Within r2SCAN+rVV10, InSn3Sb (Cc, monoclinic) is found to have a magnetic moment of 0.00 μB per formula unit.
Within r²SCAN, Ba3TaVO8 (P-3) is found to have a total magnetic moment per formula unit of 0.00 μB.